Crystal & Space group & Theory & Result \\
\hline
UNi4P2 & P4_2/mnm & r2SCAN, harmonic & phonon entropy at 298 K calculated with r2SCAN 205.1 J/(mol K); largest vibrational wavenumber at the Brillouin-zone centre (r2SCAN, LO shift omitted) 354 cm⁻¹; phonon ω_min (r2SCAN, negative if imaginary, else 0) 0 cm⁻¹; lowest Γ-point optical phonon frequency (r2SCAN, negative if imaginary) 89 cm⁻¹; ⟨ω_ph⟩ (r2SCAN) 203 cm⁻¹; zero-point energy (ZPE) calculated with r2SCAN 37.7 meV/atom \\
La3Rh4In2 & C2/m & r2SCAN meta-GGA & distance to the convex hull 61 meV/atom; cohesive energy E_c 4.99 eV per atom; total density of states (TDOS) at E_F 0.60 per eV per atom; band value of the electronic specific heat coefficient 12.69 mJ/(mol K²); theoretical density 8.58 g/cm3 \\
Zr3TaNi2 & Fmm2 & PBEsol+DMFT & Sommerfeld coefficient 12.762 mJ/(mol K²) \\
Ta2TiSi3C6 & P3m1 & PBEsol+DMFT & Sommerfeld coefficient 15.43 mJ/(mol K²) \\